DFT results

formula	space group	functional	result
NbV6Mo	Amm2	r2SCAN meta-GGA	C11 238 GPa; C12 147 GPa; C13 115 GPa; C22 221 GPa; C23 89.1 GPa; C33 254 GPa
Y4GaPSe2	P2/m	r2SCAN meta-GGA	C46 19.6 GPa
V3Mo2Al	P4/mmm	r2SCAN meta-GGA	C11 348 GPa; C12 111 GPa; C13 108 GPa; C33 264 GPa; C44 69.5 GPa; C66 88.0 GPa
MgTeO4	P2/c	r2SCAN meta-GGA	C11 219 GPa; C12 96.5 GPa; C13 95.9 GPa; C22 235 GPa; C23 76.5 GPa; C33 311 GPa
C8H10N4Se2	C2/c	r2SCAN+rVV10	C44 12.2 GPa; C55 3.7 GPa; C66 6.2 GPa; C15 0.5 GPa; C25 -0.4 GPa; C35 -2.4 GPa
RhPd2Pt	P63/mmc	r2SCAN meta-GGA	C11 343 GPa; C12 170 GPa; C13 136 GPa; C33 333 GPa; C44 52.9 GPa
Rb2Mg(CO3)2	R-3m	r2SCAN meta-GGA	C11 152 GPa; C12 53.7 GPa; C13 30.8 GPa; C33 49.8 GPa; C44 12.0 GPa; C14 1.3 GPa
Y2Ni3RuGe4	P-4m2	r2SCAN meta-GGA	C11 233 GPa; C12 82.3 GPa; C13 107 GPa; C33 217 GPa; C44 77.3 GPa; C66 68.5 GPa
ScRu6Al5	Immm	r2SCAN meta-GGA	C44 115 GPa; C55 81.4 GPa; C66 110 GPa
Ca2PdAuN	P4/mmm	r2SCAN meta-GGA	C11 134 GPa; C12 29.7 GPa; C13 52.0 GPa; C33 222 GPa; C44 31.0 GPa; C66 35.0 GPa
cesium europium bromide (CsEuBr3)	Pnma	r2SCAN+rVV10	C44 7.2 GPa; C55 13.3 GPa; C66 8.3 GPa
ScPdPtGa	F-43m	r2SCAN meta-GGA	C11 169 GPa; C12 148 GPa; C44 48.9 GPa